RbK(NO₃)₂ (No. 160)
functional: DFT (r2SCAN)
net magnetic moment: 0.00 μB/formula unit

C₆ON₄Se₄ (No. 8)
functional: HSE06+D3
net magnetic moment: 0.00 μB/formula unit

MnNi₇Bi₂As₂ (No. 139)
functional: DFT (r2SCAN)
net magnetic moment: 4.26 μB/formula unit

Mg₂OsRuO₈ (No. 3)
functional: hybrid DFT (HSE06)
remark: doubtful; another spin order may be lower
net magnetic moment: 2.00 μB/formula unit

zinc hydroxide fluoride (Zn(OH)F) (No. 19)
functional: hybrid DFT (HSE06)
net magnetic moment: 0.00 μB/formula unit

NaPb₂Zn₂V₃O₁₂ (No. 142)
functional: r²SCAN+U
net magnetic moment: 0.00 μB/formula unit

M-type lutetium orthotantalate
functional: r²SCAN+rVV10
net magnetic moment: 0.00 μB/formula unit

Cs2CeCl4F2 (C2/m)
functional: r²SCAN+rVV10
net magnetic moment: 0.00 μB/formula unit